Simulation summary

At the G₀W₀@r²SCAN, with spin-orbit coupling where it matters, averaged at 300 K, over all directions level, zinc-blende InP (space group F-43m) shows a ⟨mh*⟩ (G₀W₀) of 0.542 m₀. Experimentally, it has a hole mass of 0.64 m_e (density-of-states).
According to G₀W₀@r²SCAN, with spin-orbit coupling where it matters, averaged at 300 K, over all directions, orthorhombic GaAl2N3 (space group Cmc21) has a ⟨mh*⟩ (G₀W₀) of 1.06 m₀.